First-principles data

With r2SCAN+rVV10, we obtain for LiNaRb2S2 (space group Ibam) a formation energy from the elements of -1.34 eV per atom.
With DFT (r2SCAN), we obtain for PtPdTaTi (space group P4mm) a G-modulus of 74.4 GPa, a Young's modulus of 199 GPa, a Poisson's ratio (μ) of 0.34, a density of 13.7 g cm⁻³, a bulk modulus of 202 GPa and a universal anisotropy factor AU of 1.6.
With hybrid DFT (HSE06), we obtain for afwillite (Ca3Si2O6(OH)2·2H2O) a calculated minimum vertical gap between the valence and conduction bands of 6.63 eV.
Calculations on Hf3Si2 (110) (P4/mbm) on top of ZrO2 (110) (Fm-3m) with r2SCAN+rVV10 with HSE06 band edges (remark: this method failed a lab check: a barrier's change between two metals on one substrate) yield a φBn of 0.614 eV and a φBp of 4.38 eV.
With hybrid DFT (HSE06), we obtain for C12H32O22Yb2 (space group P-1) a calculated minimum vertical gap between the valence and conduction bands of 4.90 eV.
Calculations on GaScTeO6 (space group P-31c) with DFT (r2SCAN) (remark: without LO-TO splitting) yield a highest optical phonon frequency at Γ of 756 cm^-1.
With r2SCAN+rVV10, we obtain for the Pd (111)/Li3PO4 (110) interface an interface distance d_int of 2.25 Å.
Calculations on CsSbTeSe (space group R3m) with r2SCAN+rVV10 (remark: with most of the surface rearranged) yield a Wulff shape flatness of 1.
Calculations on HfFeB3 (space group Cmcm) with DFT (r2SCAN) yield a largest local spin moment inside an integration sphere of 2.14 μ_B.
With DFT (PBEsol), we obtain for NaHI2 (space group I4/mcm) a calculated VBM–CBM gap of 3.08 eV.
Calculations on Be3Ru2 (space group P4/mbm) with DFT (r2SCAN) yield an Im ε_inter at ħω = 3 eV of 22 and an Im ε_inter at ħω = 5 eV of 6.9.
Calculations on Co7Te4O12Br6 (space group C2/c) with r2SCAN+U yield an E_hull of 0.0 meV atom⁻¹, a density of 4.87 g cm⁻³ and a ΔHf (incl. SOC) of -1.094 eV per atom.
Calculations on Ge (germanium) (calculated at 600 K) with DFT (r2SCAN) yield a κph of 29 W/m·K, a lattice thermal conductivity κ_pure of isotopically pure material of 30 W/m·K, a lattice thermal conductivity of a polycrystal with 100 nm grains of 13 W/m·K, a lattice thermal diffusivity of 16 mm²/s, a CV per unit volume of 1.78 MJ/(m³ K) and a heat-capacity-weighted anharmonic phonon linewidth as a percentage of frequency of 0.99.
With DFT (r2SCAN), we obtain for Sc3NiAu2Zn3 (space group P-62m) an electric field gradient (EFG) Vzz at scandium nuclei of -1.01 ×10²¹ V/m², a Sc quadrupolar coupling constant CQ (absolute value) of 5.35 MHz, a highest pure quadrupole resonance frequency of scandium of 1.15 MHz, an electric field gradient (EFG) Vzz at zinc nuclei of 1.39 ×10²¹ V/m² and a quadrupole asymmetry parameter for zinc of 0.06.
With HSE06+SOC, we obtain for electron transport in GaBe2CuTe4 (space group I-42m) a (S²σ/τ)_max at room temperature of 3.2 ×10¹⁰ W/(m K² s), a (S²σ/τ)_max at T = 600 K of 12 ×10¹⁰ W/(m K² s) and a (S²σ/τ)_max at T = 900 K of 25 ×10¹⁰ W/(m K² s).
Calculations on MgZr2 (space group R-3m) with DFT (r2SCAN) yield a superconducting pairing gap of 0.20 meV, a relative width of the superconducting gap distribution of 54 %, a λL of 71 nm, a SC coherence length (ξ) of 340 nm, an electronic specific heat coefficient γ including electron-phonon enhancement of 4.8 mJ/(K² mol of formula units) and a total density of states at EF (spin up + spin down) of 0.44 per eV per atom.
With MACE-MPA-0 (machine-learned potential), we obtain for ZrY2C3 (space group I4/mmm) a shear modulus (VRH average) of 77.01 GPa, a Hill Young's modulus EH of 194.1 GPa, a stiffness matrix element C11 of 233.8 GPa, a stiffness matrix element C12 of 79.25 GPa, a stiffness matrix element C13 of 86.65 GPa and a stiffness matrix element C33 of 240.7 GPa.
Calculations on YZrMo4 (space group F-43m) with DFT (r2SCAN) yield a color coordinate L* of 86, an a* value of -3, a CIELAB b* of 3 and a CIELAB chroma C* of 4.
With DFT (r2SCAN), we obtain for tetragonal aluminum sulfide (calculated at 300 K) a 50% thermal conductivity accumulation frequency at 100 nm grain size of 81 cm^-1 and a 90% thermal conductivity accumulation frequency at 100 nm grain size of 218 cm^-1.
With DFT (r2SCAN), we obtain for Zr5Ge2As (space group I4/mcm) a number of electrons in occupied 4d states per Zr atom of 3.1, an occupied Zr 4d band centre relative to EF of -1.63 eV, a number of electrons in occupied 4s states per Ge atom of 1.3, an occupied Ge 4s band centre relative to EF of -8.96 eV, a number of electrons in occupied 4p states per Ge atom of 3.0 and an occupied Ge 4p band centre relative to EF of -2.89 eV.
Calculations on LaPtGeSi (space group Cmcm) with r2SCAN+SOC (remark: doubtful: it includes the strain energy of another functional's geometry) yield a formation energy from the elements of -1.10 eV per atom.
Calculations on NaYbSiO4 (space group Pnma) with DFT (r2SCAN) yield a C11 of 186 GPa, a C12 of 77.1 GPa, a C13 of 75.7 GPa, a C22 of 179 GPa, a C23 of 67.0 GPa and a C33 of 182 GPa.
With r2SCAN+rVV10, we obtain for TiBa2S4 (space group P2_1/m) an E_hull of 0.0 meV atom⁻¹, an E_coh of 5.23 eV per atom and a density of 3.84 g cm⁻³.
Calculations on Ir8HfMg3 (space group P3m1) (same cell size and shape as Mg3HfCo8) with MS-B86bl yield a near-Fermi-level density of states (DOS, window half-width ≈ 0.4 eV) of 0.442 states/eV per atom.